{"compound": "PdSe6Ti2", "space_group": "#12", "method": "r²SCAN+rVV10", "4d orbital population per Pd atom (occupied states)": 8.9, "palladium 4d band centre (filled states only, Fermi level at zero) [eV]": -2.81, "3d orbital population per Ti atom (occupied states)": 2.8, "titanium 3d band centre (filled states only, Fermi level at zero) [eV]": -2.16, "4p orbital population per Se atom (occupied states)": 4.3, "selenium 4p band centre (filled states only, Fermi level at zero) [eV]": -2.79}
{"compound": "CsS4Ta2(010) slab", "space_group": "#59", "method": "DFT (r2SCAN)", "surface formation energy [J/m²]": 0.30}
{"compound": "PmRb3Sb2Te6", "space_group": "#12", "method": "r²SCAN+rVV10 shifted to the HSE06 gap", "remark": "4f levels left out", "calculated absorption edge offset above Eg [eV]": 0.12, "absorption threshold for vertical transitions at α = 10 μm⁻¹ [eV]": 2.13, "ideal solar conversion efficiency of a 0.5 micron thick PV cell without phonon-assisted absorption [%]": 19.9}
{"compound": "AgS4SnY", "space_group": "#74", "method": "DFT (r2SCAN)", "mean Bader atomic volume of silver [Å3]": 23.4, "mean Bader atomic volume of yttrium [Å3]": 14.4, "mean Bader atomic volume of tin [Å3]": 15.2, "mean Bader atomic volume of sulfur [Å3]": 28.7}
{"compound": "C2CrGa2V3", "space_group": "#156", "method": "DFT (r2SCAN)", "normalized volume derivative of the magnetic moment, (V/M)(dM/dV)": 3.77, "bulk modulus under hydrostatic loading [GPa]": 170}
{"compound": "Hf2RhAu6", "space_group": "C2/m", "method": "DFT (r2SCAN)", "worst-axis resistivity scaling figure of merit ρ0 × λ [×10⁻¹⁶ Ω m²]": 29.0}
{"compound": "K2O8RbTbV2", "space_group": "#164", "method": "r²SCAN shifted to the HSE06 gap", "remark": "4f levels left out", "absorption threshold for vertical transitions at α = 1 μm⁻¹ [eV]": 5.10, "calculated absorption edge offset above Eg [eV]": 0.12, "absorption threshold for vertical transitions at α = 10 μm⁻¹ [eV]": 5.39, "direct contribution to the absorption coefficient at 589 nm [per μm]": 0.00, "ideal solar conversion efficiency of a 0.5 micron thick PV cell without phonon-assisted absorption [%]": 0.0}
{"compound": "B6CrLaTi", "space_group": "#44", "method": "DFT (r2SCAN)", "V/N [Å³/atom]": 10.2}
{"compound": "AsInO4", "space_group": "#62", "system": "for T = 300 K", "method": "DFT (r2SCAN)", "a-axis κph within one 100 nm crystallite [W/mK]": 3.2, "phonon thermal conductivity in the b direction inside one 100 nm grain [W/mK]": 3.6, "lattice thermal conductivity κL of an individual 100 nm crystallite along the c axis [W/mK]": 2.9}
{"compound": "B2PuRu3", "space_group": "#191", "method": "DFT (r2SCAN)", "ε1 at 633 nm": -2.2, "absorptive part ε2 of the complex permittivity for 633 nm light": 20}
{"compound": "Cr5CsS8", "space_group": "#12", "method": "DFT (r2SCAN)", "net magnetic moment μ [μB/atom]": 0.00}
{"compound": "AsS3Sb", "space_group": "#62", "system": "Zn_As", "method": "r²SCAN+rVV10, against HSE06's band edges", "donor ionization energy ΔED from the conduction band edge [eV]": 1.38, "acceptor charge transition level referenced to the VBM [eV]": 0.52, "deepest defect level measured from the nearest band edge [eV]": 0.52}
{"compound": "cubic Ag2O", "space_group": "#224", "system": "Cu_i, in equilibrium with the competing phases the host would decompose into", "method": "r²SCAN with HSE06 band edges", "defect formation energy ΔHD,q (q = +1, EF = EV) [eV]": 1.21, "defect formation energy ΔHD,q (q = 0, EF = EV) [eV]": 2.20}
{"compound": "Na5P3Sn", "space_group": "#14", "method": "DFT (r2SCAN)", "elastic modulus c44 [GPa]": 17.3, "elastic modulus c55 [GPa]": 16.7, "elastic modulus c66 [GPa]": 22.2, "elastic modulus c15 [GPa]": -1.5, "elastic modulus c25 [GPa]": 1.9, "elastic modulus c35 [GPa]": 2.1}
{"compound": "Ge2Sn2Y5", "space_group": "#64", "method": "DFT (r2SCAN)", "modulus of rigidity (G) [GPa]": 29.3, "Young's modulus E [GPa]": 76.3, "Poisson's ratio σ": 0.30, "crystal density [g/cc]": 5.73, "bulk modulus under hydrostatic loading [GPa]": 63.1}
{"compound": "AgFe2S3", "space_group": "#14", "method": "DFT (r2SCAN)", "Néel temperature TN [K]": 1070, "mean-field estimate of the ordering temperature [K]": 1590, "paramagnetic Curie–Weiss temperature [K]": -976, "magnon energy bandwidth [meV]": 252, "max. magnon speed [km s⁻¹]": 73, "lowest magnon velocity [km s⁻¹]": 53}